DFT results

sulvanite Cu3VS4 (space group P-43m) was studied in DFT (PBEsol), where its unit cell volume (Z = 1) equals 151.9 Å³.
Within DFT (PBEsol), SnGe5C2 (space group R3m) is found to have a unit cell volume (hexagonal axes) of 446.5 Å³ and a number of formula units Z of 3.
Within WC, cubic cesium germanium triiodide is found to have a cell volume V of 203.3 Å³ and a number of formula units Z of 1.
NaCo2BiO6 (space group P4mm) was studied in PBE+U, where its conventional cell volume equals 127.6 Å³ and its number of formula units Z equals 1.
Within PET-OMAD-S (machine-learned potential), TiMoH (space group Cm) is found to have a cell volume V (6 atoms) of 66.30 Å³ and a volume per atom of 11.05 Å³.
Within vdW-DF-C09, Ti2SSeTe2 (space group P3m1) is found to have a unit cell volume (6 atoms) of 140.6 Å³.
Within r2SCAN meta-GGA, Fe2In2Th4AsPO10 (space group P4mm) is found to have a cell volume (20 atoms) of 324.8 Å³ and a volume per atom of 16.24 Å³.
CePt4Al4 (space group P63/mmc) was studied in r2SCAN meta-GGA, where its unit-cell volume equals 318.4 Å³ and its number of formula units Z equals 2.
GaAl4N2P3 (space group I-4m2) was studied in LC-ωPBE, where its cell volume (20 atoms) equals 307.8 Å³.
Within DFT (PBE), Fe9Au2Zn (space group Pmmm) is found to have a cell volume (24 atoms) of 317.0 Å³.
Within r²SCAN+U, spiroffite (Mn2Te3O8) is found to have a unit-cell volume of 825.8 Å³, a number of formula units Z of 4 and a volume per atom of 15.88 Å³.
Rb3K2AuSb2 (space group R-3m) was studied in r²SCAN+rVV10, where its conventional cell volume (hexagonal axes) equals 904.1 Å³ and its number of formula units Z equals 3.
Within HSE06 hybrid DFT, B19 TiPd (space group Pmma) is found to have a cell volume of 61.45 Å³ and a number of atoms in the cell of 4.
TaVPt2 (space group P4/mmm) was studied in HSE06 hybrid DFT, where its conventional cell volume equals 59.84 Å³, its number of formula units Z equals 1 and its volume per atom equals 14.96 Å³.
AuBrF6 (space group P21) was studied in r²SCAN+rVV10, where its cell volume V equals 242.7 Å³ and its number of atoms in the cell equals 16.
Within r2SCAN meta-GGA, MgAg2TiS4 (space group I-42m) is found to have a volume of the unit cell (Z = 2) of 363.2 Å³.
SnGeCO (space group R3m) was studied in PBE+D3(BJ), where its volume of the unit cell (hexagonal axes) equals 180.8 Å³, its number of atoms in the cell equals 12 and its volume per atom equals 15.06 Å³.
tungsten tetraboride (space group Immm) was studied in r2SCAN meta-GGA, where its conventional cell volume equals 85.35 Å³ and its number of atoms in the cell equals 10.
Within r2SCAN meta-GGA, Ba2SrZn (space group P4mm) is found to have a volume of the conventional unit cell of 187.3 Å³ and a number of atoms in the cell of 4.
Within DFT-LDA, Li3Zn (space group P4/mmm) is found to have a unit cell volume of 63.33 Å³ and a number of atoms in the cell of 4.
Within DFT (PBE), CoNi3Si4 (space group P21/m) is found to have a conventional cell volume of 193.6 Å³ and a number of atoms in the cell of 16.
Ba2CaSi6 (space group P-3m1) was studied in DFT (PBEsol), where its unit cell volume (9 atoms) equals 209.5 Å³ and its volume per atom equals 23.27 Å³.
Within r2SCAN meta-GGA, CaAuZnAl2 (space group I4mm) is found to have a unit cell volume (Z = 2) of 196.0 Å³.
cubic zinc sulphide was studied in Stillinger-Weber (force field), where its volume of the conventional unit cell (Z = 4) equals 158.0 Å³.